## YMo₂SbO₉ (C2/c), hydrogen interstitial defect (Hᵢ)
r2SCAN with HSE06 band edges results
zero phonon line (hole capture at charge 0): 2.81 eV
relaxation energy (hole capture at charge 0): 0.88 eV
mean phonon energy (hole capture at charge 0): 78 meV
lower bound on the Huang Rhys factor (hole capture at charge 0): 11.2
classical barrier to nonradiative capture (hole capture at charge 0): 1.07 eV
emission peak if radiative (hole capture at charge 0): 1.93 eV